Calculated properties

Calculations on the (100) surface of murdochite-type Ni6MnO8 [Fm-3m] with r2SCAN+U yield an adsorption energy of H on an anion of -1.02 eV.